DFT results

Calculations on Ba6Te5 (space group C2/m) with r2SCAN+rVV10 yield a N_5d(EF) of Ba in states/(eV·Ba atom) of 0.70, a N_5s(EF) of Te in states/(eV·Te atom) of 0.010 and a N_5p(EF) of Te in states/(eV·Te atom) of 0.027. With r²SCAN, we obtain for Ru2PdO6 (space group P321, trigonal) a N_4d(EF) of Pd in states/(eV·Pd atom) of 0.22, a N_4d(EF) of Ru in states/(eV·Ru atom) of 0.80 and a N_2p(EF) of O in states/(eV·O atom) of 0.18. Calculations on Ga2RuMg (space group P21/c, monoclinic) with r²SCAN yield a N_4d(EF) of Ru in states/(eV·Ru atom) of 0.47, a N_4s(EF) of Ga in states/(eV·Ga atom) of 0.024 and a N_4p(EF) of Ga in states/(eV·Ga atom) of 0.22. With r²SCAN, we obtain for ZnNiTi2 (space group Pmma, orthorhombic) a N_3d(EF) of Ti in states/(eV·Ti atom) of 0.73, a N_3d(EF) of Ni in states/(eV·Ni atom) of 0.56 and a N_3d(EF) of Zn in states/(eV·Zn atom) of 0.008.